Compound	Symmetry	Case	Method	Remark	Result
Dion–Jacobson layered perovskite CsBa2Ta3O10	-	-	r2SCAN shifted to the HSE06 gap	-	static refractive index n(0) 1.99; high-frequency dielectric constant 3.97; optical constant n at 589 nm 2.03; birefringence Δn at long wavelengths 0.044; Δn(589 nm) 0.041; Vd 34
Ca3Sc3Sn2TaO14	P321, #150	at 3 GPa	HSE06+BSE	-	lowest direct exciton binding energy 0.615 eV; lowest dipole-allowed exciton energy 4.143 eV; BSE refractive index at 589 nm 2.026
a-AlSiHfOxNy (Al:Si:Hf = 42:36:22, O:N = 79:21)	-	-	r2SCAN	a learned potential made the glass	zero-frequency dielectric constant 9.842
C6H22Br4N2Sn	P-1	at 1 GPa	RS-DDH	-	calculated min. direct gap 6.570 eV
Zr4Rh3Ge	Pm, #6	-	r2SCAN	-	C11 217 GPa; C12 136 GPa; C13 122 GPa; C22 214 GPa; C23 146 GPa; C33 166 GPa
Ba6UO8	Fm-3m, #225	-	r2SCAN+U	-	Ba 5p PDOS per atom integrated over occupied states 5.8; Ba 5p-band center vs. EF (occupied states) -14.37 eV; U 6d PDOS per atom integrated over occupied states 1.6; U 6d-band center vs. EF (occupied states) -5.58 eV; U 5f PDOS per atom integrated over occupied states 2.6; U 5f-band center vs. EF (occupied states) -3.25 eV
copper diphosphide	C2/c, #15	-	r2SCAN	-	mean Bader atomic volume of copper 12.8 Å^3; mean Bader atomic volume of phosphorus 17.5 Å^3
La2MgSi3	Fmmm, #69	-	r2SCAN	-	mean atomic volume 23.3 Å^3/atom
ZrSnSe2S2	Pmn2_1, #31	-	r2SCAN+rVV10	-	energy above the convex hull 91 meV/atom; atomisation energy per atom 4.53 eV/atom; density ρ 4.79 g/cm^3; formation energy E_f calculated with spin–orbit coupling (SOC) -1.027 eV/atom
Sc4C2Br5	C2/m, #12	-	r2SCAN+rVV10	-	calculated E_gap 0.00 eV
RuPt3	Cmmm, #65	-	LDA	-	average DOS within approximately ±0.2 eV of the Fermi level 1.563 states/eV per atom; mean carrier speed at the Fermi energy 3.084 10⁵ m/s
Zr2Zn16In	R3m	-	r2SCAN	-	electric field gradient Vzz at In -10.1 ×10²¹ V/m²; ηQ(In) 0.00; In quadrupolar coupling constant CQ (absolute value) 189 MHz; highest-frequency In NQR line 31.5 MHz
Y2PtSi3	Fmmm	-	r2SCAN	-	C44 63.2 GPa; C55 85.4 GPa; C66 60.7 GPa
Sr2Ca2Si3GeN4	Pm, #6	-	LDA	doubtful: it includes the strain energy of another functional's geometry	heat of formation -0.97 eV/atom
Ti3Sn5	Pmmm, #47	-	PET-OMat-S (machine-learned potential)	-	heat of formation -0.10 eV/atom
C17H13ClN4O	P-1, #2	-	r2SCAN+rVV10	-	energy above the convex hull 275 meV/atom; atomisation energy per atom 5.17 eV/atom; density ρ 1.50 g/cm^3
BaLa2ZnO5	I4/mcm, #140	-	Boltzmann equation in the hybrid HSE06	-	relative coherence contribution to the lattice thermal conductivity at room temperature (BTE, HSE06) 24.08 %; max-to-min anisotropy ratio of the phonon thermal conductivity at room temperature from HSE06 BTE calculations 1.12; lattice thermal conductivity along the least conductive direction at room temperature (BTE, HSE06) 2.00 W/m·K; average phonon linewidth-to-frequency ratio at room temperature from the Boltzmann transport equation with HSE06 4.31 %; orientation-averaged phonon thermal conductivity at room temperature calculated with the HSE06 hybrid functional 2.08 W/m·K
AgGa3(BO3)4	R32	-	r2SCAN	-	mean atomic volume 9.6 Å^3/atom
m-hafnium oxide	-	Ba dopant on a Hf site paired with F in an interstitial position	HSE06	Ba_Hf–F_i can rearrange into a lower defect	(0/-1) CTL above the VBM 0.94 eV; (0/-1) CTL below the CBM 4.75 eV; (-1/-3) CTL above the VBM 2.21 eV; (-1/-3) CTL below the CBM 3.47 eV
SrVN2	P21/c	-	r2SCAN	-	energy above the convex hull 77 meV/atom; atomisation energy per atom 5.29 eV/atom; density ρ 4.63 g/cm^3
CoRh2Pt6	C2/m, #12	-	r2SCAN	-	Co 3d partial density of states at the Fermi level per eV per Co atom 0.98; Rh 4d partial density of states at the Fermi level per eV per Rh atom 1.19; Pt 5d partial density of states at the Fermi level per eV per Pt atom 0.82
K4VS4	P4_2/nmc, #137	-	r2SCAN+rVV10	-	Curie temp. 2.8 K; mean-field critical temperature 3.7 K; Weiss constant θ 3.7 K; spin wave (SW) bandwidth WSW 3.6 meV; spin wave stiffness D 14 meV Å²; exchange stiffness A 0.02 pJ/m
SrAg2Si2	I4/mmm	-	r2SCAN	-	percent change in lattice parameter a per 1% change in volume 0.38; percent expansion of the c axis for 1% volume expansion 0.24
HfPd5	Cmmm, #65	on the lattice of TiPd5	r2SCAN	-	lowest q = 0 optical phonon frequency ν_opt (minus sign if imaginary) 120.4 cm^-1
CdHg3S3Se	R3m, #160	-	LDA	-	calculated E_gap 0.00 eV
2H beta-CuCNS	-	-0.5% biaxial strain in the (10-10) plane	r2SCAN	-	lowest q = 0 optical phonon frequency ν_opt (minus sign if imaginary) 23.29 cm^-1; average electronic part of the relative permittivity 4.597; long-wavelength index of refraction (isotropic average) 2.144
Li2BaGeTe4	I-42m, #121	-	r2SCAN	-	modulus of elasticity in shear 14 GPa; modulus of elasticity in tension 36 GPa
Zr3Si on top of a-ZrO2	-	-	r2SCAN with HSE06 band edges	a learned potential made the glass; doubtful	Schottky barrier Φp 4.235 eV
Hf6MoAl	I4/mmm, #139	-	r2SCAN	-	width of the photon-energy range with hyperbolic dispersion 0.00 eV; absorptive part ε2 of the interband dielectric function averaged from 800 to 2500 nm 47
Y2Rh2CuSi3	Amm2, #38	-	r2SCAN	-	free-carrier plasma energy without interband screening 3.91 eV; minimum unscreened ħω_p over polarizations 3.35 eV; lowest plasmon energy ħω_pl 16.96 eV; plasmonic quality factor −ε1/ε2 at 633 nm 0.18; solar absorptance of an opaque sample 45 %; daylight transmission at 10 nm thickness 36 %
Rb2PdH4	P42/mnm	-	r2SCAN	-	one-dimensional rms displacement of Rb atoms at 0 K 0.058 angstrom; one-dimensional rms displacement of Pd atoms at 0 K 0.049 angstrom; one-dimensional rms displacement of H atoms at 0 K 0.156 angstrom
Ag2HfCl6	P-31m	-	HSE06	-	calculated E_gap 4.02 eV